{"formula": "Pt4B", "sg": "Pmma", "xc": "DFT-r2SCAN", "net magnetic moment [μB per formula unit]": 0.00}